Calculated properties

Crystal  Symmetry  System  Theory  Net moment [μB per atom]
CsCl-type MgPd  Pm-3m, no. 221  -  r²SCAN  0.0
ZrMnFe  Amm2, no. 38  -  r²SCAN  1.0
As2TeSe2  R3m, no. 160  -  r²SCAN  0.0
Pt3Ni2Au  P4/mmm  at 5 GPa  r²SCAN  0.5
C14H24CoN2O15As4  C2/c, no. 15  on the lattice of C14H24CoN2O15P4  TASK  0.1
Y8Cu7MgO20  P1, no. 1  -  r2SCAN+U  0.0
Zr2Te7  P-31m, no. 162  -  r2SCAN+rVV10  0.0
Fe3ScO6  C2/c, no. 15  -  r2SCANh  0.0
TiPt2Se4Te2  P-3m1  +2% uniaxial strain along [11-20]  rVV10  0.0
Mg2MnRh5B2  P4/mbm, no. 127  -  r²SCAN  0.0
ScAs3Se6  P-6, no. 174  -  r2SCAN+rVV10  0.0
CoTa2F12  P-1, no. 2  -  r2SCAN+U+rVV10  0.2